Computed values

r2SCAN+rVV10 run on tetragonal Cs₂AgCl₄ [I4/mmm] finished: minimum principal-axis plasma energy ħω_p,min = 0.24 eV, solar-weighted absorptance of a planar surface = 72 %, plasmonic FOM (−Re ε/Im ε) at 633 nm = 0.00, R(633 nm) = 4 %, absolute reflectance anisotropy between polarizations at 633 nm = 1 points
PBEsol run on rhombohedral zinc germanium nitride [R3̄m] finished: Debye characteristic temperature from elastic data = 585.6 K
r2SCAN+rVV10 run on tetragonal GdRh₂Si₂ [I4/mmm] finished: volume = 16.3 Å3/atom
PBE run on rhombohedral NiRu [R3̄m], +3.6% biaxial strain in the (0001) plane, other dimensions held finished: calculated bandgap energy = 0.00 eV
PBE run on C15 TaV2 [Fd-3m], +3% biaxial strain in the (001) plane, other dimensions held finished: calculated bandgap energy = 0.00 eV; vs experiment: unstrained TaV2 (C-15, Fd-3m): band gap = 0 eV (a metal, no gap)
r2SCAN run on rhombohedral TaMn₄Co₁₀Ge₅ [R3̄m] finished: maximum local moment m_max = 3.31 Bohr magnetons, Js = 1.13 T, Fermi-level spin polarization magnitude = 94 %, energy change from FM to the most stable non-FM ordering = 14 meV per magnetic atom
HSE06 run on orthorhombic yttrium orthoaluminate [Imma] finished: calculated minimum direct band gap = 6.02 eV
r2SCAN run on hexagonal Ni₂MnS₃ [P6₃/mcm] finished: maximum local moment m_max = 4.10 Bohr magnetons, Js = 0.00 T, energy change from FM to the most stable non-FM ordering = -131.9 meV per magnetic atom
PBE run on CsCl-type HfRu finished: elastic stiffness coefficient c44 = 79.47 GPa, Voigt-Reuss-Hill Poisson ratio ν_VRH = 0.288, longitudinal acoustic velocity (polycrystalline average) = 4.915 km/s, polycrystalline transverse sound velocity = 2.681 km/s, Debye characteristic temperature from elastic data = 345.7 K
r2SCAN+U run on triclinic K₂CoPdF₆ [P1̄] finished: calculated bandgap energy = 1.61 eV
r2SCAN+rVV10 run on rhombohedral IrTe₆Br₃ [R3̄c] finished: crystal density = 6.42 g/cm3, E_compound − E_competing phases = -37 meV atom⁻¹, atomisation energy per atom = 3.03 eV/atom
r2SCAN+rVV10 run on Sr2ZnAs2 [Pmmn] finished: minimum optical phonon frequency at q = 0 = 63 cm-1, ω_max(Γ) with LO–TO splitting = 257 cm-1
r2SCAN+U+rVV10 run on monoclinic AgFe₂Cl₇ [C2/c] finished: formation energy from the elements = -0.92 eV/atom
PBEsol run on hexagonal Mo₂AsP [P6̄m2] finished: minimum optical phonon frequency ω_min at the Γ point (imaginary modes negative) = 194.0 cm-1, phonon contribution to the basal-plane electrical resistivity at 300 K = 14.55 uOhm cm, ρph(300 K) along c = 9.682 uOhm cm, dimensionless electron–phonon coupling λel-ph = 0.274, mean free path of electrons at 300 K = 9.245 nm
SCAN run on AlPSe4 [I-4] finished: volume = 26.5 Å3/atom
HSE06 run on Li2Hg2Te3 [I-4m2] finished: calculated minimum direct band gap = 0.89 eV